Calculated properties

r2SCAN run on Al4CuW2Si (P-4m2) finished: cell volume (8 atoms) = 112.8 Å³
PBEsol run on Sc2C (Fd-3m) finished: conventional cell volume (48 atoms) = 827.3 Å³
SevenNet-l3i5 (machine-learned potential) run on tetragonal SrC2 (I4/mmm) finished: cell volume V (6 atoms) = 116.3 Å³
r2SCAN run on AgO4I (I41/a) finished: volume of the unit cell (Z = 4) = 341.1 Å³
MACE-MPA-0 (machine-learned potential) run on Si5Ge3 (P-43m) finished: volume of the unit cell = 171.0 Å³, number of formula units Z = 1, volume per atom = 21.38 Å³
r²SCAN+D3(BJ) run on TiSe2 (R3m) finished: unit cell volume (hexagonal axes, 9 atoms) = 198.1 Å³
PBE+D3(BJ) run on NbW3S5Se3 (Pm) finished: unit cell volume = 222.7 Å³, number of atoms in the cell = 12
r²SCAN+rVV10 run on Y7As3Se6 (C2/m) finished: unit cell volume = 869.8 Å³, number of formula units Z = 2
PBEsol run on ZrHfO4 (Pc) finished: unit cell volume (12 atoms) = 132.7 Å³
r²SCAN+D3(BJ) run on PtNb3Ta (Cmmm) finished: unit cell volume (Z = 4) = 342.4 Å³, volume per atom = 17.12 Å³
MACE-MPA-0 (machine-learned potential) run on Ag6SbPS6 (R3) finished: unit cell volume (hexagonal axes) = 959.3 Å³, number of formula units Z = 3
r2SCAN run on PdLaSi2P (I4mm) finished: conventional cell volume = 181.7 Å³, number of formula units Z = 2, volume per atom = 18.17 Å³
PBEsol run on ZnLa3 (Pm-3m) finished: volume of the unit cell (4 atoms) = 114.1 Å³
r²SCAN+rVV10 run on Hf4Ge5Se5 (I4mm) finished: unit cell volume (Z = 2) = 553.0 Å³, volume per atom = 19.75 Å³
EAM (force field) run on PtNi (R-3m) finished: volume of the unit cell (hexagonal axes) = 75.93 Å³, number of atoms in the cell = 6
MACE-MPA-0 (machine-learned potential) run on Zr3Si3N8 (R3) finished: conventional cell volume (hexagonal axes, Z = 3) = 500.6 Å³
r2SCAN run on V4N2PAs (P-6m2) finished: unit-cell volume = 90.16 Å³, number of formula units Z = 1
HISS+SOC run on Ca2Se3 (I41md) finished: unit cell volume = 499.7 Å³, number of atoms in the cell = 20
r²SCAN+rVV10 run on RaLiI3 (Pm-3m) finished: unit cell volume (Z = 1) = 179.5 Å³
r²SCAN+rVV10 run on SnIn3Pt4Ti4Li3 (R3m) finished: cell volume V (hexagonal axes, Z = 3) = 741.6 Å³
LDA run on AlGaLa (C2/m) finished: unit cell volume = 265.3 Å³, number of formula units Z = 4
PBE run on InAlN2 (Pm) finished: conventional cell volume = 211.1 Å³, number of formula units Z = 4
PBEsol run on Au3Ag3Pd2Hf4 (I4mm) finished: unit cell volume = 419.1 Å³, number of atoms in the cell = 24, volume per atom = 17.46 Å³
MACE-MPA-0 (machine-learned potential) run on PbMn4Sc4Si3 (I4mm) finished: volume of the unit cell = 419.8 Å³, number of atoms in the cell = 24
PET-MAD-S 1.6 (machine-learned potential) run on RuTaN (P4/nmm) finished: cell volume V (Z = 2) = 71.55 Å³
r2SCAN run on ScPtCd (Cmcm) finished: unit cell volume = 226.4 Å³, number of atoms in the cell = 12
r²SCAN+rVV10 run on MgSr3Br8 (C222) finished: volume of the conventional unit cell = 889.7 Å³, number of atoms in the cell = 24
r2SCAN run on FrP2IO8 (C2/m) finished: volume of the unit cell (Z = 2) = 407.0 Å³, volume per atom = 16.96 Å³
r²SCAN+rVV10 run on vacancy-ordered double perovskite TiRb2I6 finished: unit-cell volume = 1434 Å³, number of atoms in the cell = 36
r²SCAN+U run on Ta2V4O9 (R-3c) finished: cell volume (hexagonal axes, 90 atoms) = 972.0 Å³
PET-OMAD-S (machine-learned potential) run on Ga2Zn2Ca (Fmmm) finished: volume of the conventional unit cell (Z = 4) = 367.7 Å³, volume per atom = 18.38 Å³
PBEsol run on NbRu4Al3 (P4/mmm) finished: cell volume = 110.1 Å³, number of formula units Z = 1